{"compound": "AgGaTe2(101) (I-42d)/Mg2Ge(110) (Fm-3m) heterostructure", "method": "r²SCAN+rVV10 with HSE06 band edges", "valence offset (film less substrate) [eV]": -0.481, "conduction offset (film less substrate) [eV]": 0.157}
{"compound": "MnS(100) (Fm-3m)/AlGaN2(010) (Pmc2_1) [wurtzite (10-10)] heterostructure", "method": "r²SCAN+rVV10 with HSE06 band edges", "valence offset (film less substrate) [eV]": 1.53, "conduction offset (film less substrate) [eV]": -0.04}